According to MACE-MPA-0 (machine-learned potential), Si13C (space group Imm2) has a ΔEf of 0.11 eV per atom. According to DFT-r2SCAN, CdNaKO2 (space group C2/c, no. 15) has a ΔEf of -1.32 eV per atom.